First-principles data

1. BiCuBaTe3 (P21/m): GGA-PBEsol unit cell volume (Z = 2) 389.4 Å³